First-principles data

crystal  symmetry  functional  formation energy [eV per atom]  measured
CuBeSe2 (copper beryllium selenide)  P-4m2  DFT (r2SCAN)  -0.52  -
RbFeS2 (rubidium iron sulfide)  C2  r²SCAN+rVV10  -0.93  -
SrSbF  P4/nmm  r²SCAN+rVV10  -2.47  -
AuScO2 (gold scandium oxide)  R-3m  r²SCANh  -2.45  -
intermetallic LiTiCu2  P4/nmm  DFT (r2SCAN)  -0.04  -
intermetallic TmAuIn  P-62m  DFT (PBE)  -0.74  -
LuAlCO  P6_3mc  DFT (r2SCAN)  -1.88  -
TiOF2  P4/mmm  vdW-DF3-opt2  -3.33  -
PbCdI4 (lead cadmium iodide)  P2/m  vdW-DF-cx  -0.57  -
KFeF4 (potassium iron fluoride)  Cmcm  DFT (PBE)  -2.47  -
NaInGeTe4  I-4  DFT (PBEsol)  -0.29  -
epsilon-MoO3  -  vdW-DF-cx  -1.96  MoO3 (Pnma): formation enthalpy = -180 kcal/mol, or -1.95 eV/atom